Calculated properties

r²SCAN+rVV10 predicts that NbW2MoS8 (Pmm2, no. 25) has a real dielectric function ε1(633 nm) of 13 and an ε″(633 nm) of 3.1. DFT (r2SCAN) predicts that BaCuP2 (Cmcm, no. 63) has a real dielectric function ε1(633 nm) of 3.1 and an ε″(633 nm) of 6.0. DFT (r2SCAN) gives Ta2WRh (P4/mmm, no. 123) a real dielectric function ε1(633 nm) of 5.4 and an ε″(633 nm) of 50. DFT (r2SCAN) gives MgAu2Zn (Fm-3m) a real dielectric function ε1(633 nm) of -15 and an ε″(633 nm) of 22. r²SCAN+rVV10 gives AuSb2S2 (P21/m) a real dielectric function ε1(633 nm) of 8.1 and an ε″(633 nm) of 10. DFT (r2SCAN) gives YAu2Zn3 (C2/m, no. 12) a real dielectric function ε1(633 nm) of -13 and an ε″(633 nm) of 16. DFT (r2SCAN) gives MgNiZn11 (C2/m, no. 12) a real dielectric function ε1(633 nm) of -17 and an ε″(633 nm) of 26. DFT (r2SCAN) gives LaAlSn2 (P4/mmm, no. 123) a real dielectric function ε1(633 nm) of -15 and an ε″(633 nm) of 17. DFT (r2SCAN) predicts that RuRh3 (P4/mmm) has a real dielectric function ε1(633 nm) of -36 and an ε″(633 nm) of 37. DFT (r2SCAN) gives SrMgTiPt2 (I-4m2, no. 119) a real dielectric function ε1(633 nm) of 1.1 and an ε″(633 nm) of 16. DFT (r2SCAN) predicts that Hf5TiIn4 (P4/mmm) has a real dielectric function ε1(633 nm) of 3.0 and an ε″(633 nm) of 17. DFT (r2SCAN) gives Ca2PdZn (P4/mmm, no. 123) a real dielectric function ε1(633 nm) of -10 and an ε″(633 nm) of 8.2. DFT (r2SCAN) gives CrFe5 (Cmmm, no. 65) a real dielectric function ε1(633 nm) of 0.63 and an ε″(633 nm) of 30. DFT (r2SCAN) gives TiNb2Ge2 (P4/mbm, no. 127) a real dielectric function ε1(633 nm) of -0.33 and an ε″(633 nm) of 20. DFT (r2SCAN) predicts that Ca2Ni4Ge3P (P4mm, no. 99) has a real dielectric function ε1(633 nm) of 0.11 and an ε″(633 nm) of 7.7. DFT (r2SCAN) predicts that La2MgIr3Sb4 (P-4m2) has a real dielectric function ε1(633 nm) of 4.3 and an ε″(633 nm) of 13.